Computed values

compound, space group, theory, result
wurtzite InP, -, DFT (LDA), cell volume (Z = 2) 98.44 Å³; volume per atom 24.61 Å³
WNbSeTe3, P3m1, rVV10, cell volume (6 atoms) 156.5 Å³
Sc(C2H3O2)(OCN)F, P1, DFT-HSE06, cell volume 168.1 Å³; number of formula units Z 1
AlGaIn2P4, Cm, DFT-PBE, cell volume 376.0 Å³; number of formula units Z 2; volume per atom 23.50 Å³
Ta3LiO8, C2/c, DFT-r2SCAN, cell volume 550.1 Å³; number of formula units Z 4
Nb5SiSb2, I4/mcm, DFT-r2SCAN, cell volume (Z = 4) 576.0 Å³; volume per atom 18.00 Å³
RbSrBiBr6, P312, DFT-r2SCAN, cell volume (9 atoms) 376.0 Å³
La2YAlN, P4/mmm, r2SCAN+rVV10, cell volume 123.8 Å³; number of formula units Z 1; volume per atom 24.77 Å³
SnPbO3, P4/mbm, rSCAN, cell volume 133.3 Å³; number of formula units Z 2
Hf5Cd2N4, P63/mmc, DFT-r2SCAN, cell volume (Z = 2) 314.2 Å³; volume per atom 14.28 Å³
Hf2B, R3m, DFT-PBEsol, "cell volume (hexagonal axes, 18 atoms) 285.9 Å³"
VMgCsO4, F-43m, DFT-r2SCAN, cell volume 593.3 Å³; number of formula units Z 4; volume per atom 21.19 Å³
Sn2GeSiO8, Cmm2, rigid-ion Morse (force field), cell volume 248.4 Å³; number of formula units Z 2
Pd3Au, I4/mmm, PET-MAD-S 1.6 (machine-learned potential), cell volume (8 atoms) 125.1 Å³
GeSi3, C2/m, DFT-r2SCAN, cell volume 1328 Å³; number of formula units Z 16
Cr3Se4, R-3, DFT-r2SCAN, cell volume (hexagonal axes) 796.5 Å³; number of atoms in the cell 42
Ga4V2Zr, I4/mmm, DFT (LDA), cell volume (Z = 2) 205.5 Å³; volume per atom 14.68 Å³
In13Bi2Se21, P-3, r2SCAN+rVV10, cell volume 936.7 Å³; number of atoms in the cell 36
Cs10Br3Cl7, Cmmm, DFT-PBE, cell volume 3226 Å³; number of atoms in the cell 40
Mg2GeO4, I4/mmm, MS0, cell volume 142.4 Å³; number of formula units Z 2
Au2Nb2Ta3Hf, I4mm, PET-OMat-S (machine-learned potential), cell volume 296.0 Å³; number of formula units Z 2
TaGe9, Cmmm, DFT-r2SCAN, cell volume (160 atoms) 3542 Å³; volume per atom 22.14 Å³
Ca2SiO4, C2/m, DFT-r2SCAN, cell volume 374.4 Å³; number of atoms in the cell 28; volume per atom 13.37 Å³
Be, P63/mmc, DFT-PBEsol, cell volume (2 atoms) 15.71 Å³; volume per atom 7.854 Å³